DFT results

Within a constant relaxation time in r2SCAN with spin-orbit coupling, Y3HfPt4PbBi3 [P-43m] (temperature: 300) is found to have a Seebeck coefficient α (no doping, 300 K) of 3 μV/K.